the titanium tantalum vanadium oxide Ti2TaVO8 in #35 was studied in PBEsol (remark: another spin order may be lower), where its net moment equals 2.00 μB/formula unit.
Within r2SCAN, Th3IrAl5 in P-62m is found to have a magnetic moment per formula unit of 0.00 μB.
NaSrTl2 in Fm-3m was studied in PBEsol, where its total spin moment equals 0.00 μB/formula unit.
the hafnium niobium nitride HfNbN2 in #123 was studied in r2SCAN, where its net magnetic moment equals 0.00 μB per formula unit.